{"compound": "Li₂FeP₄O₁₂", "space_group": "Pc, #7", "method": "r2SCAN+U", "shear modulus G [GPa]": 35, "Young's modulus E [GPa]": 88}